{"formula": "PbAcO2Cl", "sg": "I4mm", "xc": "HSE06 hybrid DFT", "calculated band gap [eV]": 3.66}
{"formula": "HfPtCuZn", "sg": "F-43m", "case": "on the lattice of TaPtCuZn", "xc": "DFT-LDA", "calculated band gap [eV]": 0.00}
{"formula": "CaSn(BO3)2", "sg": "R-3", "xc": "r2SCAN meta-GGA", "calculated band gap [eV]": 4.73}
{"formula": "RbCe(CO3)2", "sg": "C2/c", "xc": "HSE06 hybrid DFT", "calculated band gap [eV]": 4.41}